Calculated properties

TaRu7 intermetallic [P-6m2, hexagonal], dilute-limit Cu incorporation; r2SCAN (remark: it replaces Ru); dissolution enthalpy under solute-saturated conditions: 0.40 eV; ΔV: -1.5 Å³ per solute atom
barium iron scandium oxide Ba2FeScO5 [P2_1/m, monoclinic], at 300 kelvin; r²SCAN+U; frequency at which the normalised accumulated lattice thermal conductivity for 100 nm crystallites reaches 50%: 64 cm⁻¹; frequency at which the normalised accumulated lattice thermal conductivity for 100 nm crystallites reaches 90%: 313 cm⁻¹
LiNbO2 [R3m], holes; r²SCAN+SOC; (S²σ/τ)_max at T = 300 K: 3.8 ×10¹⁰ W/(m K² s); (S²σ/τ)_max at T = 600 K: 10 ×10¹⁰ W/(m K² s); (S²σ/τ)_max at T = 900 K: 24 ×10¹⁰ W/(m K² s)
Pd4Pt3Sn intermetallic [C2/m, monoclinic]; r2SCAN; theoretical VBM–CBM gap: 0.00 eV
B2 uranium monobismuthide; rVV10; density of states N(E) averaged over approximately EF ± 0.2 eV: 1.322 states/eV per atom; ⟨vF⟩: 1.309 10⁵ m/s; electron spin polarization in an energy window around EF: 77.09 %; arithmetic mean of the Voigt and Reuss shear moduli: 23.63 GPa; VRH Young's modulus: 63.64 GPa; elastic constant C11: 102.0 GPa
Ir3Zn5 intermetallic [Cmmm, orthorhombic]; r2SCAN; incompressibility: 194 GPa
Ti5MnAl2 [I4/mmm]; r2SCAN; resistivity × MFP, worst axis: 33.4 ×10⁻¹⁶ Ω m²; spin polarization of the current: 20 %
C12H9N2O5PV [P2_1/m, monoclinic]; r²SCAN+rVV10; mean Bader basin volume V_Bader of N: 12.6 Å3; mean Bader basin volume V_Bader of H: 6.0 Å3; mean Bader basin volume V_Bader of V: 7.3 Å3; mean Bader basin volume V_Bader of C: 10.0 Å3; mean Bader basin volume V_Bader of P: 2.8 Å3; mean Bader basin volume V_Bader of O: 16.8 Å3
21R-carborundum; r2SCAN (remark: signs depend on the cell's orientation); r33 (electronic contribution): -0.96 pm/V; r13 (electronic contribution): 0.53 pm/V; r51 (electronic contribution): 0.52 pm/V; r22 (electronic contribution): -0.11 pm/V
NaMgAs [P4/nmm]; HSE06+SOC; relaxation-time-normalized electrical conductivity of the undoped crystal at 900 K: 0.00018 ×10¹⁸ per Ω m s
Mg3Pt intermetallic [P6_3/mmc, hexagonal]; r2SCAN; Pt 5d PDOS per atom integrated over occupied states: 9.5; occupied Pt 5d band centre relative to EF: -3.42 eV
ordered HgTe0.5Se0.25S0.25 [I-42m, tetragonal]; r²SCAN+SOC (remark: The undoped crystal's own electrons and holes change the coefficient by 10 μV/K or more up to 10¹⁹ per cm³ at 300 K, up to 10²⁰ at 600 K and up to 10²⁰ at 900 K, and the second set's often at heavier doping and lower temperature too. Those values, of which some even have their sign reversed, hang on the gap, and on giving electrons and holes the same relaxation time. r2SCAN usually makes a gap too narrow. HSE06 gives these bands no gap); S (undoped, 300 K): -50 uV/K; S (undoped, 600 K): -46 uV/K; S (undoped, 900 K): -40 uV/K
Nb2Ag2MgBaO8 [P-3, trigonal]; TM; electron effective mass m*: 0.58 m_e
AlAgSTe [C2, monoclinic], I212121 site ordering; SevenNet-l3i5 (machine-learned potential); mean atomic volume: 26.4 Å³ per atom
hafnium palladium gallium antimonide Hf2Pd2GaSb [I-42d, tetragonal]; r2SCAN; bandgap pressure coefficient αP: 7.2 meV/GPa; theoretical band-gap deformation potential dE_g/d ln V: -0.99 eV; theoretical volume deformation potential of the minimum direct band gap: -0.99 eV; K: 137 GPa
Ba4AgGe [C2/c], neutral Ge-on-Ag antisite, 24-atom cell, from the pure elements; r2SCAN (remark: doubtful: it includes the strain energy of another functional's geometry); E_f: -1.31 eV
tetragonal ScVO4(101)/hexagonal BN(0001) heterojunction; r²SCAN+rVV10 with HSE06 band edges; valence band offset (film relative to the substrate): -0.559 eV; conduction band offset (film relative to the substrate): -1.94 eV
Ta3SiN4 [Pm-3m, cubic]; r2SCAN; theoretical VBM–CBM gap: 0.00 eV
lanthanum nickel iridium germanide La2NiIrGe4 [Amm2, orthorhombic]; r2SCAN; bandwidth of hyperbolic dispersion: 0.00 eV; average interband ε₂ between 800 and 2500 nm: 27
lithium calcium cerium bromide Li2CaCeBr8 [P-1, triclinic]; r²SCAN+rVV10; electron DOS effective mass: 34 m_e; effective conduction band density of states (300 K): 5e+21 cm^-3; energy separation to the next conduction band: 0.11 eV; effective mass (holes): 4.4 m_e; mh* (DOS): 7.6 m_e; effective density of states in the valence band at 300 K: 5.3e+20 cm^-3
NbRhCu4 intermetallic [F-43m, cubic], pressure: 9 GPa; HSE12; lowest ω_opt(Γ) (< 0 if imaginary): 94.43 cm⁻¹
TiIr2Zn intermetallic [Fm-3m, cubic]; r2SCAN; ωp: 1.58 eV; vF,rms: 4.04 ×10⁵ m/s; λ × ρ0: 88.5 ×10⁻¹⁶ Ω m²
In2GaZnAu4Ba2 [C222, orthorhombic], biaxially strained by -1% in the (001) plane; r2SCAN; lowest ω_opt(Γ) (< 0 if imaginary): 20.25 cm⁻¹
Sc4HfN4 [R-3m], neutral Hf vacancy, 36-atom cell; r2SCAN; density of states N(E) averaged over approximately EF ± 0.4 eV: 0.297 states/eV per atom